1. Ca2 Pt1 Zn3 (space group P6_3/mmc, hexagonal): DFT (r2SCAN) magnitude of the Zn quadrupole coupling constant 8.95 MHz, highest Zn NQR frequency 2.40 MHz